First-principles data

La8O3N4 (C2/m) by r2SCAN meta-GGA -> 2p-projected electron count per N site in the occupied bands 3.9, centre of gravity of the occupied N 2p states with respect to the Fermi energy -2.94 eV
Al5PRu6 (Immm) by r2SCAN meta-GGA -> K0 231 GPa
FeNiP (P4/nmm) by r²SCAN+SOC -> Ni orbital moment for magnetization along the c axis 0.043 μB, m_orb(Ni) for M ∥ a 0.030 μB
Mg in place of Ga or In at the interface of In0.5Ga0.5P on GaAs(001), 1.56×10¹⁴ per cm² by r2SCAN meta-GGA -> interfacial segregation energy relative to bulk GaAs -0.17 eV, interfacial segregation energy relative to bulk In0.5Ga0.5P -0.13 eV, partitioning energy (bulk In0.5Ga0.5P minus bulk GaAs) -0.05 eV